When barium (Ba) (Im$\bar{3}$m, no. 229) is calculated with LDA, the volume of the unit cell is 107.5 Å³ and the number of atoms in the cell is 2.
When Hg$_4$Te$_3$Se (P$\bar{4}$3m, no. 215) is calculated with Stillinger-Weber (force field), the unit cell volume is 258.0 Å³ and the number of formula units Z is 1.
We ran r²SCAN on MoScAs (Pnma, no. 62) and found that its cell volume V is 205.2 Å³ and its number of formula units Z is 4.
We ran r²SCAN on BeMg$_2$SiBPN$_6$ (P1, no. 1) and found that its cell volume V (Z = 1) is 107.2 Å³.